Ca₂NiWO₆ (space group No. 87) / r²SCAN / unit cell volume 230.4 Å³ / number of formula units Z 2 / volume per atom 11.52 Å³
LiZrNO (space group P-6m2) / SCAN / unit cell volume 48.43 Å³ / number of formula units Z 1
KAlF₄ (space group No. 119) / PBEsol / unit cell volume 179.3 Å³ / number of atoms in the cell 12 / volume per atom 14.94 Å³
Pb₂P₃O₁₀ (space group No. 8) / r²SCAN / unit cell volume 399.9 Å³ / number of formula units Z 2 / volume per atom 13.33 Å³
Sn₂CGe (space group No. 25) / r2SCAN+rVV10 (remark: doubtful: it relaxed to a cell whose proportions differ from the given one's by over 8%) / unit cell volume 84.45 Å³ / number of formula units Z 1 / volume per atom 21.11 Å³
VMo (space group No. 221) / r²SCAN / unit cell volume 28.57 Å³ / number of formula units Z 1
Hf₂Zr₂Se₃S₂Te₃ (space group No. 6) / optPBE-vdW / unit cell volume 339.1 Å³ / number of formula units Z 1
NaCl-type SnTe / rVV10 / unit cell volume 270.1 Å³ / number of formula units Z 4
FePd₂Cu (space group No. 123) / r²SCAN / unit cell volume 54.01 Å³ / number of atoms in the cell 4
Sr₂TiSnO₆ (space group No. 87) / PBEsol+U+D3(BJ)-ATM / unit cell volume 246.0 Å³ / number of formula units Z 2
Li₂In₃ (space group No. 12) / r²SCAN / unit cell volume (Z = 2) 213.4 Å³
V₆SiAs (space group No. 200) / r²SCAN / unit cell volume 103.4 Å³ / number of formula units Z 1
TiWC (space group I41md) / r2SCAN+SOC / unit cell volume 299.6 Å³ / number of atoms in the cell 24
Rb2PdO2 (space group Immm) / r²SCAN / unit cell volume 178.9 Å³ / number of atoms in the cell 10
KEuPSe₄ (space group No. 11) / vdW-DF2 / unit cell volume (14 atoms) 445.3 Å³ / volume per atom 31.81 Å³
cubic GaSb / PBEsol / unit cell volume 228.7 Å³ / number of atoms in the cell 8